Computed values

* tin(II) oxide carbodiimide (Pccn, orthorhombic), O interstitial (O_i), in equilibrium with the phases into which the crystal would decompose: r²SCAN with HSE06 band edges (remark: further charges may be stable) defect formation energy at mid-gap 0.92 eV
* Mn3Rb2S4 (Ibam, orthorhombic): r²SCAN + SOC MAE/V 0.15 MJ/m³, anisotropy energy E_ani 0.068 meV per magnetic atom
* InRh2Mg (P4/mmm, tetragonal): r2SCAN meta-GGA bare intraband plasma frequency ħω_p 5.48 eV, ħω of the lowest plasmon 16.44 eV, plasmonic FOM (−Re ε/Im ε) at 633 nm 0.09, fraction of incident sunlight absorbed by an opaque specimen 41 %, luminous transmittance T_lum for a 10 nm thin film 26 %, bandwidth of hyperbolic dispersion 0.00 eV
* PtFe7(110) slab (Im-3m, cubic), terminated by Fe3Pt over 4 Fe and, on the other side, terminated by 4 Fe over Fe3Pt: r2SCAN meta-GGA γ_avg 2.37 J/m2, isotropic part of the mean tensile surface stress 1.9 N/m
* F-43m BeTe(110) on Pm-3m BaSnO3(110): r²SCAN+rVV10 with HSE06 band edges valence-band edge of BeTe above that of BaSnO3 2.17 eV, conduction-band edge of BeTe above that of BaSnO3 1.97 eV
* Li2WF6 (P42/mnm): r²SCAN+U energy above the hull (EAH) 0.0 meV per atom, density 5.17 g/cm³
* C7H6ClN3O4S2 (P1): r²SCAN+D3(BJ) (remark: doubtful: the cell isn't fully relaxed) orientationally averaged effective hole mass (harmonic average) 6.018 m0
* Sc3Y (Cmcm, orthorhombic): r2SCAN meta-GGA current spin polarization (I_maj − I_min)/(I_maj + I_min) 0.00 %, lowest Drude plasma frequency in any crystal direction 0.62 eV, ωp (maximum over directions) 2.07 eV, ρ0λ 50.6 10⁻¹⁶ Ω m², best-axis resistivity scaling figure of merit ρ0 × λ 26.9 10⁻¹⁶ Ω m², worst-axis ρλ product 209.9 10⁻¹⁶ Ω m²
* Ga3Co2Y (P6/mmm, hexagonal): r2SCAN meta-GGA spectral reflectance R(λ) at 450 nm 43 %, spectral reflectance R(λ) at 550 nm 46 %, spectral reflectance R(λ) at 633 nm 54 %, spectral reflectance R(λ) at 650 nm 55 %
* ordered In0.5Al0.5N(010) slab (Pmc2_1, orthorhombic), terminated by InN over Al: r2SCAN meta-GGA position of filled surface states above the valence band edge 0.27 eV, bulk CBM minus lowest unoccupied surface-state energy 0.17 eV, average surface stress (fxx + fyy)/2 (positive in tension) -0.5 N/m
* hexagonal Ni3N(11-21) on triclinic In4Sn3O12(001): r²SCAN+rVV10 (remark: this method failed a lab check: work of separation) separation work 2.05 J/m2
* Sn3Cu7 (C2/m, monoclinic), +1.5% uniaxial strain along [001]: GGA-PBEsol electronic DOS in a window of about ±0.2 eV centered on the Fermi energy 0.306 states/eV per atom
* BaSF (C2/m, monoclinic): r2SCAN meta-GGA shortest S–S distance 2.10 angstrom, minimum barium–fluorine bond distance d_min 2.65 angstrom
* L12 CuPd3(111) slab, 11.0 Å film: HSE06 hybrid DFT electronic DOS in a window of about ±0.2 eV centered on the Fermi energy 0.666 states/eV per atom
* Ti4GePN2 (P-6m2, hexagonal): PBEsol+DMFT maximum dynamically screened moment of a d shell in the paramagnetic state 0.092 μ_B, max. d-shell μ_inst 1.554 μ_B, effective mass enhancement 1.161
* Tl4H4Te2O10·10H2O (P-1): r²SCAN+rVV10 n(Te 5s) per atom summed over filled states 0.7, occupied Te 5s band center relative to the valence band maximum -9.85 eV, n(Te 5p) per atom summed over filled states 1.3, occupied Te 5p band center relative to the valence band maximum -5.52 eV, n(O 2p) per atom summed over filled states 5.0, occupied O 2p band center relative to the valence band maximum -3.08 eV
* Cs4Y2O4(O2) (C2/m): r²SCAN + SOC valence-band spin-splitting energy 0.00 meV, valence-band spin-splitting coefficient α 0.00 eV Å, spin splitting of the conduction band 0.00 meV, CB spin-splitting coefficient α 0.00 eV Å
* TlCr2SnO8 (C2/m): r²SCAN+U unsigned on-site spin magnetic moment (Cr, w/ SOC) 0.43 μ_B, total spin magnetic moment with spin-orbit coupling 1.00 μB per formula unit
* Cd3Hg2Se5 (R3m): r²SCAN+rVV10 ΔEf -0.52 eV atom⁻¹
* Zn5PdSr6 (Cmmm, orthorhombic): r2SCAN meta-GGA Bader partial charge averaged over Sr sites 1.24 e, Bader partial charge averaged over Pd sites -1.63 e, Bader partial charge averaged over Zn sites -1.16 e
* CuF (F-43m): HSEsol magnetic moment 0.00 μB/atom
* BaPdGa, (110) film, about 10 Å thick (on the ordered crystal's own axes), with La for the outermost Ba: GGA-PBEsol electron work function 2.75 eV
* Ga4HgP4Se (R3m, rhombohedral): HSE06 hybrid DFT calculated band gap 1.64 eV
* Sn2Co2Sc2C (C2/m, monoclinic): r2SCAN meta-GGA Vzz(Sc) -1.65 ×10²¹ V/m², scandium electric field gradient (EFG) asymmetry parameter 0.28, size of the Sc NMR quadrupolar coupling CQ 8.80 MHz, highest nuclear quadrupole resonance frequency of scandium 1.87 MHz, Vzz(Co) 1.87 ×10²¹ V/m², cobalt electric field gradient (EFG) asymmetry parameter 1